DFT results

| crystal | symmetry | theory | result |
|---|---|---|---|
| monoclinic Ta2VTe6 | No. 12 | r2SCAN+rVV10 | energy above hull 32 meV/atom; cohesive energy 4.51 eV/atom; states at Fermi level 0.26 per eV per atom; unenhanced Sommerfeld coefficient 5.49 mJ/(mol K²); density 7.76 g/cm³; formation energy with spin-orbit coupling -0.434 eV/atom |
| orthorhombic La5Au2N2 | No. 46 | r2SCAN+rVV10 | energy above hull 62 meV/atom; cohesive energy 5.33 eV/atom; states at Fermi level 0.67 per eV per atom; unenhanced Sommerfeld coefficient 14.13 mJ/(mol K²); density 7.76 g/cm³; formation energy with spin-orbit coupling -1.081 eV/atom |
| hexagonal Y3Ir2PtIn3 | No. 189 | r2SCAN meta-GGA | energy above hull 6 meV/atom; cohesive energy 5.29 eV/atom; states at Fermi level 0.57 per eV per atom; unenhanced Sommerfeld coefficient 12.15 mJ/(mol K²); density 10.29 g/cm³; formation energy with spin-orbit coupling -0.890 eV/atom |
| monoclinic NbWMo4 | No. 12 | r2SCAN meta-GGA | energy above hull 4 meV/atom; cohesive energy 6.22 eV/atom; states at Fermi level 0.48 per eV per atom; unenhanced Sommerfeld coefficient 6.78 mJ/(mol K²); density 11.41 g/cm³; formation energy with spin-orbit coupling -0.064 eV/atom |
| tetragonal Sr5InGa4 | No. 123 | r2SCAN meta-GGA | energy above hull 92 meV/atom; cohesive energy 2.69 eV/atom; states at Fermi level 0.22 per eV per atom; unenhanced Sommerfeld coefficient 5.3 mJ/(mol K²); density 4.56 g/cm³ |
| tetragonal Y4ZrAl5 | No. 123 | r2SCAN meta-GGA | energy above hull 72 meV/atom; cohesive energy 4.43 eV/atom; states at Fermi level 0.37 per eV per atom; unenhanced Sommerfeld coefficient 8.7 mJ/(mol K²); density 4.28 g/cm³ |
| Cs2Zn2PuTe4 | C2/m | r2SCAN+rVV10 | energy above hull 60 meV/atom; cohesive energy 3.10 eV/atom; states at Fermi level 0.28 per eV per atom; unenhanced Sommerfeld coefficient 6.03 mJ/(mol K²); density 5.95 g/cm³; formation energy with spin-orbit coupling -0.996 eV/atom |
| hexagonal SrAuBi | No. 187 | r2SCAN+rVV10 | energy above hull 51 meV/atom; cohesive energy 3.55 eV/atom; states at Fermi level 0.24 per eV per atom; unenhanced Sommerfeld coefficient 1.68 mJ/(mol K²); density 9.11 g/cm³; formation energy with spin-orbit coupling -0.762 eV/atom |
| TiMnCo2 | P4/mmm | r2SCAN meta-GGA | energy above hull 0.0 meV/atom; cohesive energy 4.72 eV/atom; states at Fermi level 0.22 per eV per atom; unenhanced Sommerfeld coefficient 2.08 mJ/(mol K²); density 7.34 g/cm³ |
| hexagonal Mn3Sn2Ge | No. 191 | r2SCAN meta-GGA | energy above hull 91 meV/atom; cohesive energy 3.37 eV/atom; states at Fermi level 0.38 per eV per atom; unenhanced Sommerfeld coefficient 5.34 mJ/(mol K²); density 7.29 g/cm³; formation energy with spin-orbit coupling -0.017 eV/atom |
| LaNi4Zn | P-6m2 | r2SCAN meta-GGA | energy above hull 18 meV/atom; cohesive energy 4.29 eV/atom; states at Fermi level 0.67 per eV per atom; unenhanced Sommerfeld coefficient 9.54 mJ/(mol K²); density 8.36 g/cm³ |
| Y2Pd9Te | P4/mmm | r2SCAN meta-GGA | energy above hull 36 meV/atom; cohesive energy 4.60 eV/atom; states at Fermi level 0.44 per eV per atom; unenhanced Sommerfeld coefficient 12.4 mJ/(mol K²); density 10.29 g/cm³; formation energy with spin-orbit coupling -0.639 eV/atom |
| hexagonal MnPdAs | No. 189 | r2SCAN meta-GGA | energy above hull 30 meV/atom; cohesive energy 3.83 eV/atom; states at Fermi level 0.29 per eV per atom; unenhanced Sommerfeld coefficient 2.07 mJ/(mol K²); density 8.10 g/cm³ |
| Sc3Pd | Pnma | r2SCAN meta-GGA | energy above hull 35 meV/atom; cohesive energy 4.51 eV/atom; states at Fermi level 1.18 per eV per atom; unenhanced Sommerfeld coefficient 11.16 mJ/(mol K²); density 4.60 g/cm³ |
| Y6Zn2Sb | Immm | r2SCAN meta-GGA | energy above hull 88 meV/atom; cohesive energy 3.78 eV/atom; states at Fermi level 0.60 per eV per atom; unenhanced Sommerfeld coefficient 12.78 mJ/(mol K²); density 5.26 g/cm³; formation energy with spin-orbit coupling -0.424 eV/atom |
| Au3SnBi3 | R-3 | r2SCAN+rVV10 | energy above hull 94 meV/atom; cohesive energy 3.17 eV/atom; states at Fermi level 0.41 per eV per atom; unenhanced Sommerfeld coefficient 6.86 mJ/(mol K²); density 12.16 g/cm³; formation energy with spin-orbit coupling 0.066 eV/atom |
| tetragonal MgZr4N5 | No. 87 | r2SCAN meta-GGA | energy above hull 13 meV/atom; cohesive energy 6.67 eV/atom; states at Fermi level 0.21 per eV per atom; unenhanced Sommerfeld coefficient 4.8 mJ/(mol K²); density 6.49 g/cm³ |
| tetragonal TiTa5W4 | No. 123 | r2SCAN meta-GGA | energy above hull 33 meV/atom; cohesive energy 7.69 eV/atom; states at Fermi level 0.90 per eV per atom; unenhanced Sommerfeld coefficient 21.3 mJ/(mol K²); density 16.51 g/cm³; formation energy with spin-orbit coupling -0.055 eV/atom |
| monoclinic La4In2S | No. 12 | r2SCAN meta-GGA | energy above hull 55 meV/atom; cohesive energy 4.40 eV/atom; states at Fermi level 0.80 per eV per atom; unenhanced Sommerfeld coefficient 13.23 mJ/(mol K²); density 5.99 g/cm³ |
| cubic Mn2TaGa | No. 225 | r2SCAN meta-GGA | energy above hull 68 meV/atom; cohesive energy 4.46 eV/atom; states at Fermi level 0.68 per eV per atom; unenhanced Sommerfeld coefficient 6.44 mJ/(mol K²); density 10.29 g/cm³; formation energy with spin-orbit coupling -0.152 eV/atom |
| BaNiGe | P213 | r2SCAN meta-GGA | energy above hull 0.0 meV/atom; cohesive energy 4.07 eV/atom; states at Fermi level 0.24 per eV per atom; unenhanced Sommerfeld coefficient 1.68 mJ/(mol K²); density 6.31 g/cm³ |
| YIrSb | Pnma | r2SCAN meta-GGA | energy above hull 0.0 meV/atom; cohesive energy 5.61 eV/atom; states at Fermi level 0.43 per eV per atom; unenhanced Sommerfeld coefficient 3.03 mJ/(mol K²); density 10.51 g/cm³; formation energy with spin-orbit coupling -1.000 eV/atom |
| orthorhombic CoNiPt | No. 44 | r2SCAN meta-GGA | energy above hull 25 meV/atom; cohesive energy 5.12 eV/atom; states at Fermi level 0.69 per eV per atom; unenhanced Sommerfeld coefficient 4.89 mJ/(mol K²); density 13.96 g/cm³; formation energy with spin-orbit coupling -0.092 eV/atom |
| RbVTe2 | C2/c | r2SCAN+rVV10 | energy above hull 59 meV/atom; cohesive energy 3.47 eV/atom; states at Fermi level 0.15 per eV per atom; unenhanced Sommerfeld coefficient 1.40 mJ/(mol K²); density 4.47 g/cm³; formation energy with spin-orbit coupling -0.768 eV/atom |
| LiSmGe | P-62m | r2SCAN meta-GGA | energy above hull 0.0 meV/atom; states at Fermi level 0.03 per eV per atom; unenhanced Sommerfeld coefficient 0.21 mJ/(mol K²); density 5.91 g/cm³ |
| monoclinic Hf2Zn2Ga | No. 12 | r2SCAN meta-GGA | energy above hull 62 meV/atom; cohesive energy 4.05 eV/atom; states at Fermi level 0.36 per eV per atom; unenhanced Sommerfeld coefficient 4.30 mJ/(mol K²); density 10.71 g/cm³; formation energy with spin-orbit coupling -0.352 eV/atom |
| rhombohedral Ca3Ni7Pt2 | No. 166 | r2SCAN meta-GGA | energy above hull 118 meV/atom; cohesive energy 4.44 eV/atom; states at Fermi level 0.61 per eV per atom; unenhanced Sommerfeld coefficient 17.2 mJ/(mol K²); density 8.40 g/cm³; formation energy with spin-orbit coupling -0.256 eV/atom |
| monoclinic YMg11Al | No. 12 | r2SCAN meta-GGA | energy above hull 44 meV/atom; cohesive energy 2.08 eV/atom; states at Fermi level 0.35 per eV per atom; unenhanced Sommerfeld coefficient 10.7 mJ/(mol K²); density 2.15 g/cm³ |
| RhTaO4 | Cmmm | r2SCAN meta-GGA | energy above hull 53 meV/atom; cohesive energy 6.27 eV/atom; states at Fermi level 0.04 per eV per atom; unenhanced Sommerfeld coefficient 0.54 mJ/(mol K²); density 8.63 g/cm³; formation energy with spin-orbit coupling -2.144 eV/atom |
| monoclinic Y2PtSn | No. 11 | r2SCAN meta-GGA | energy above hull 0.0 meV/atom; cohesive energy 5.42 eV/atom; states at Fermi level 0.25 per eV per atom; unenhanced Sommerfeld coefficient 2.36 mJ/(mol K²); density 8.13 g/cm³; formation energy with spin-orbit coupling -1.108 eV/atom |
| tetragonal HfTiAu2 | No. 99 | r2SCAN meta-GGA | energy above hull 14 meV/atom; cohesive energy 4.99 eV/atom; states at Fermi level 0.51 per eV per atom; unenhanced Sommerfeld coefficient 4.80 mJ/(mol K²); density 14.23 g/cm³; formation energy with spin-orbit coupling -0.547 eV/atom |
| monoclinic Cu4CoBr6F | No. 8 | r2SCAN+U | energy above hull 148 meV/atom; states at Fermi level 0.70 per eV per atom; unenhanced Sommerfeld coefficient 19.7 mJ/(mol K²); density 4.65 g/cm³ |